Ag₄Cu₅O₁₀ (space group P1̄, #2)
functional: r²SCAN
volume of the unit cell (19 atoms): 232.0 Å³

Hf₄Ru (space group I4/m, #87)
functional: PBEsol
cell volume (10 atoms): 193.7 Å³

Ag₃MnF₇ (space group Cm, #8)
functional: PET-OMat-S (machine-learned potential)
conventional cell volume: 329.1 Å³
number of atoms in the cell: 22

C₁₁H₁₄O₈ (space group P2₁, #4)
functional: r2SCAN+rVV10
conventional cell volume: 611.2 Å³
number of formula units Z: 2

Ba₂HgO₃ (space group C2/c, #15)
functional: MACE-MPA-0 (machine-learned potential)
unit cell volume: 1003 Å³
number of formula units Z: 8

Rb₂YbCl₄ (space group I4/mmm, #139)
functional: r²SCAN
volume of the conventional unit cell (14 atoms): 469.4 Å³

Zr₂N₂Te (space group P3̄m1, #164)
functional: PBEsol
cell volume V: 81.31 Å³
number of atoms in the cell: 5

KAlSi (space group P6₃/mmc, #194)
functional: LAK
volume of the conventional unit cell: 169.1 Å³
number of formula units Z: 2

Fe2AsF3 (space group I-4m2)
functional: r2SCAN+U
volume of the unit cell: 213.1 Å³
number of atoms in the cell: 12

Ta₂NbMoC₃ (space group Pm, #6)
functional: PBEsol
cell volume V: 166.3 Å³
number of formula units Z: 2

LiScHfS₄ (space group Imma, #74)
functional: r²SCAN
volume of the unit cell (28 atoms): 593.0 Å³
volume per atom: 21.18 Å³

CsScI₃ (space group P6₃/mmc, #194)
functional: vdW-DF-cx
volume of the unit cell: 385.5 Å³
number of atoms in the cell: 10